Simulation summary

| formula | symmetry | theory | result |
|---|---|---|---|
| KBF4 | Cc | DFT-PBE | volume of the conventional unit cell (24 atoms) 399.1 Å³ |
| rhombohedral ordered Mg0.4Zn0.6O | R3m, #160 | MACE-MPA-0 (machine-learned potential) | volume of the conventional unit cell (hexagonal axes) 370.0 Å³; number of atoms in the cell 30 |
| orthorhombic LiPaUSe4 | Imma, #74 | r2SCAN+rVV10 | volume of the conventional unit cell (Z = 4) 826.8 Å³ |
| PbHfO2F2 | R3m | SevenNet-l3i5 (machine-learned potential) | volume of the conventional unit cell (hexagonal axes) 256.1 Å³; number of formula units Z 3 |
| rhombohedral KLiBa7Al12O24Te | R3m, #160 | DFT-r2SCAN | volume of the conventional unit cell (hexagonal axes, 138 atoms) 2698 Å³ |
| tetragonal LuScS2 | P4/mmm, #123 | optB88-vdW | volume of the conventional unit cell 74.78 Å³; number of formula units Z 1; volume per atom 18.69 Å³ |
| elpasolite K2LiAlF6 | Fm-3m | DFT-PBE | volume of the conventional unit cell (Z = 4) 508.4 Å³ |
| rhombohedral ordered Cd0.75Hg0.25S0.5Se0.5 | R3m, #160 | DFT-HSE06 | volume of the conventional unit cell (hexagonal axes) 655.6 Å³; number of atoms in the cell 24 |
| monoclinic SrBa2Br5Cl | Cm, #8 | r2SCAN+rVV10 | volume of the conventional unit cell (18 atoms) 633.3 Å³ |
| rhombohedral NiMnO3 | R3c, #161 | r2SCAN+rVV10 | volume of the conventional unit cell (hexagonal axes, 30 atoms) 274.8 Å³; volume per atom 9.160 Å³ |
| orthorhombic KPbP | Imma, #74 | DFT-PBE | volume of the conventional unit cell 343.5 Å³; number of atoms in the cell 12; volume per atom 28.62 Å³ |
| BaCaSr2Zr4O12 | Imm2 | rigid-ion Morse (force field) | volume of the conventional unit cell (40 atoms) 576.6 Å³; volume per atom 14.41 Å³ |
| orthorhombic Ru4Pt5Pb | Cmmm, #65 | DFT-PBE | volume of the conventional unit cell (20 atoms) 314.4 Å³ |
| sulvanite-type Cu3TaS4 | - | PET-MAD-S 1.6 (machine-learned potential) | volume of the conventional unit cell (8 atoms) 166.1 Å³ |
| monoclinic Sr4HgSi | P21/m, #11 | DFT-r2SCAN | volume of the conventional unit cell (12 atoms) 428.0 Å³; volume per atom 35.67 Å³ |
| monoclinic BaSrCdTeO6 | Cm, #8 | DFT-PBEsol | volume of the conventional unit cell 282.4 Å³; number of formula units Z 2 |